With r2SCAN+rVV10, we obtain for RbBa2BiO [No. 123] a distance to the convex hull of 40 meV/atom, an energy of cohesion of 3.79 eV atom⁻¹, a ρ_calc of 6.05 g/cm³ and a ΔEf with SOC of -1.639 eV atom⁻¹.
Calculations on Ca4Ce3NpN8 [R-3m] with DFT-r2SCAN yield a distance to the convex hull of 1 meV/atom, an energy of cohesion of 5.45 eV atom⁻¹, a ρ_calc of 6.19 g/cm³ and a ΔEf with SOC of -1.521 eV atom⁻¹.